DFT results

compound  symmetry  theory  result
Cd2ZnGe2O7  #113  MACE-MPA-0 (machine-learned potential)  unit-cell volume 346.0 Å³; number of formula units Z 2
Co8Ni3Pt5  P4/mmm  r2SCAN  unit cell volume 198.6 Å³; number of formula units Z 1; volume per atom 12.41 Å³
Mg2BiN  R-3m  PBEsol  unit cell volume (hexagonal axes) 209.6 Å³; number of formula units Z 3
Pd2HfGe2  #139  r2SCAN  cell volume V 167.4 Å³; number of atoms in the cell 10; volume per atom 16.74 Å³
Nb2HgZn2Al2Si2  #2  r2SCAN  unit cell volume (Z = 8) 1200 Å³
Ga7P3As3Sb  #44  GFN1-xTB (tight binding)  conventional cell volume (Z = 2) 670.8 Å³
In4As3PS8Se8  #5  PBEsol  conventional cell volume 1264 Å³; number of atoms in the cell 48; volume per atom 26.33 Å³
B2 MgAg  -  PBE+D3(BJ)  volume of the conventional unit cell 34.89 Å³; number of atoms in the cell 2
CsKNa2Te2  #164  PET-OMat-S (machine-learned potential)  cell volume V 231.6 Å³; number of formula units Z 1
MnAlI3  #148  r2SCAN+U+rVV10  unit cell volume (hexagonal axes, Z = 6) 1075 Å³
2H-tungsten disulfide  -  vdW-DF-C09  conventional cell volume (Z = 2) 104.6 Å³
wollastonite (CaSiO3)  P-1  r2SCANh  volume of the conventional unit cell 395.4 Å³; number of atoms in the cell 30
MgAg2  #194  PBEsol  volume of the unit cell 224.8 Å³; number of atoms in the cell 12
Si3Ge5  P-43m  r2SCAN  unit cell volume (8 atoms) 174.0 Å³
sodium uranate(V) (NaUO3)  #221  TM  unit cell volume 77.58 Å³; number of formula units Z 1
Te3As4  #166  r2SCAN+D3(BJ)  unit cell volume (hexagonal axes, Z = 6) 1083 Å³
CO2  P42/mnm  HSE06+D3  cell volume 90.98 Å³; number of formula units Z 2; volume per atom 15.16 Å³
Sr3PN  #8  HSE06  conventional cell volume (30 atoms) 827.7 Å³
TbHo2BiO3  C2/m  r2SCAN  unit cell volume 520.0 Å³; number of formula units Z 4; volume per atom 18.57 Å³
rocksalt magnesium sulfide  #225  SevenNet-0 (machine-learned potential)  unit cell volume (8 atoms) 142.5 Å³
AgGaTe2O8  #12  MACE-MPA-0 (machine-learned potential)  unit cell volume (Z = 2) 385.8 Å³; volume per atom 16.07 Å³
Ca2MgSbAs  Cmc21  r2SCAN  cell volume 544.9 Å³; number of atoms in the cell 20; volume per atom 27.24 Å³
Fe6Ga2B  P4/mmm  r2SCAN  unit cell volume 105.6 Å³; number of atoms in the cell 9; volume per atom 11.73 Å³
YIG (Y3Fe5O12)  #5  r2SCAN+U  unit cell volume 496.8 Å³; number of formula units Z 2; volume per atom 12.42 Å³
ZnPtO2  #47  r2SCAN  volume of the conventional unit cell (Z = 1) 49.88 Å³; volume per atom 12.47 Å³
Ga6As  #166  PBE  unit cell volume (hexagonal axes, 42 atoms) 1014 Å³
FePt2  #141  MEAM (force field)  cell volume V 334.9 Å³; number of atoms in the cell 24
Pd20Zn3Cd  #139  PBEsol  volume of the unit cell (48 atoms) 696.5 Å³; volume per atom 14.51 Å³
Be2CdZnSe4  #160  LDA  cell volume V (hexagonal axes) 488.0 Å³; number of atoms in the cell 24
HfZr2N3  #59  PBE  unit-cell volume 143.8 Å³; number of formula units Z 2; volume per atom 11.98 Å³
B3 beryllium sulfide  -  r2SCAN+rVV10  cell volume V (Z = 4) 115.1 Å³
MgGeO2(OH)2  #8  HSE06+D3  cell volume (32 atoms) 244.5 Å³